{"compound": "TiCoRu2Al2", "space_group": "P3m1", "method": "DFT-r2SCAN", "cell volume V (12 atoms) [Å³]": 157.1}
{"compound": "PtNiCu3Al5", "space_group": "P4mm", "method": "DFT-HSE06", "cell volume V (Z = 1) [Å³]": 131.5}
{"compound": "K2MnTiSe4", "space_group": "I-4", "method": "DFT-r2SCAN", "cell volume V [Å³]": 492.5, "number of atoms in the cell": 16}
{"compound": "HfGe2O6", "space_group": "C2/c", "method": "DFT-r2SCAN", "cell volume V (Z = 4) [Å³]": 505.4, "volume per atom [Å³]": 14.04}